{"formula": "PbKAs", "sg": "P6₃mc, #186", "xc": "HSE06 hybrid DFT", "computed least direct gap [eV]": 0.86, "computed band gap with spin-orbit coupling [eV]": 0.42, "computed least direct gap with spin-orbit coupling [eV]": 0.49}
{"formula": "Mo₂SiTeSe₅", "sg": "P2, #3", "xc": "HSE06 hybrid DFT", "computed least direct gap [eV]": 1.79, "computed band gap with spin-orbit coupling [eV]": 1.61}
{"formula": "Na2ZnSiTe4", "sg": "I-42m", "xc": "HSE06 hybrid DFT", "computed least direct gap [eV]": 1.17, "computed band gap with spin-orbit coupling [eV]": 1.04, "computed least direct gap with spin-orbit coupling [eV]": 1.17}
{"formula": "skutterudite RhSb₃", "xc": "PBE0", "computed least direct gap [eV]": 0.74}
{"formula": "Ag₂YF₆", "sg": "C2/m, #12", "xc": "r2SCAN meta-GGA", "computed least direct gap [eV]": 0.42}
{"formula": "AlScTeO₆", "sg": "P3̄1c, #163", "xc": "GW (G0W0 from r²SCAN)", "computed least direct gap [eV]": 6.41, "quasiparticle weight at valence top": 0.78, "quasiparticle weight at conduction bottom": 0.81, "computed band gap with spin-orbit coupling [eV]": 6.32, "computed least direct gap with spin-orbit coupling [eV]": 6.42}
{"formula": "PaLi₂Na₂Se₄", "sg": "C2/m, #12", "xc": "HSE06 hybrid DFT", "computed least direct gap [eV]": 2.26}
{"formula": "Ga4SiSe4", "sg": "I-4", "xc": "HSEsol", "computed least direct gap [eV]": 2.36, "computed band gap with spin-orbit coupling [eV]": 2.25, "density [g/cm³]": 4.86, "energy above competing phases [meV/atom]": 39}
{"formula": "GaSBr₇", "sg": "Pc, #7", "xc": "r²SCAN+rVV10", "computed least direct gap [eV]": 2.47}
{"formula": "CoH10As4O16", "sg": "P-1", "xc": "HSE06 hybrid DFT", "computed least direct gap [eV]": 4.25}
{"formula": "P₃O₆F₃", "sg": "R3m, #160", "xc": "HSE06 hybrid DFT", "computed least direct gap [eV]": 7.80}
{"formula": "Ti4Sn(PO4)6", "sg": "R-3", "xc": "HSE06 hybrid DFT", "computed least direct gap [eV]": 3.97, "computed band gap with spin-orbit coupling [eV]": 3.94, "computed least direct gap with spin-orbit coupling [eV]": 3.96}